{"formula": "SnTeSe4", "sg": "C2/m", "xc": "r2SCAN+rVV10", "specific heat at constant volume at 298 K [J/g·K]": 0.257}
{"formula": "Zn6RuSr2", "sg": "P-3m1", "xc": "r²SCAN", "L*": 82, "redness (a*)": 0.00, "CIELAB b*": -1, "CIELAB chroma": 1}
{"formula": "RuCrTlO6", "sg": "P312", "xc": "r²SCAN", "energy above hull (E_hull) [meV/atom]": 76, "atomisation energy per atom [eV per atom]": 4.54, "crystallographic density Dx [g/cc]": 7.17, "formation energy with SOC [eV per atom]": -1.318}
{"formula": "Rh2UB2C", "sg": "I4/mmm", "xc": "r²SCAN", "optical reflectivity R at 450 nm [%]": 53, "optical reflectivity R at 550 nm [%]": 56, "optical reflectivity R at 633 nm [%]": 56, "optical reflectivity R at 650 nm [%]": 57}
{"formula": "Au2ZnO4", "sg": "I41/amd", "case": "at 600 K", "xc": "r²SCAN", "frequency ω at which the normalized cumulative κL of 100 nm grains reaches 50% [cm-1]": 70, "frequency ω at which the normalized cumulative κL of 100 nm grains reaches 90% [cm-1]": 207}
{"formula": "CuPN2", "sg": "I-42d", "case": "Zn on Cu's site", "xc": "HSE06", "transition level ε(+/0) measured from the VBM [eV]": 3.23, "donor ionization energy (+/0) [eV]": 0.05}
{"formula": "C12H18N4O2", "sg": "C2/c", "xc": "r2SCAN+rVV10", "number of 2p electrons per nitrogen atom in filled states": 3.3, "VBM-referenced center of mass of the occupied N 2p partial DOS [eV]": -4.72}
{"formula": "CoVSi", "sg": "F-43m", "case": "at 300 K", "xc": "r²SCAN", "percentage ratio of third-order to harmonic forces under classical thermal sampling": 11, "Γ_4ph as a percentage of Γ_total for heat-carrying phonons": 5, "off-diagonal contribution to lattice thermal conductivity in percent": 0.00}
{"formula": "NbTaBa4O9", "sg": "P3c1", "xc": "r²SCAN", "average volume per atom [Å^3/atom]": 17}
{"formula": "YPtAl6", "sg": "P4/mmm", "xc": "r²SCAN", "Y 4d projected DOS at the Fermi level (states/eV per Y atom)": 0.34, "Pt 5d projected DOS at the Fermi level (states/eV per Pt atom)": 0.050, "Al 3p projected DOS at the Fermi level (states/eV per Al atom)": 0.17}
{"formula": "Ge3Si7C2", "sg": "Cm", "case": "S substituting for C (next to 2 Ge and 2 Si), 1 in 6", "xc": "r²SCAN", "DOS near EF (about ±0.4 eV) [states/eV per atom]": 0.110}
{"formula": "Pa2HgF9", "sg": "P6/mmm", "xc": "r²SCAN", "mean Bader basin volume V_Bader of Hg [Å3]": 41.4, "mean Bader basin volume V_Bader of Pa [Å3]": 14.8, "mean Bader basin volume V_Bader of F [Å3]": 13.4}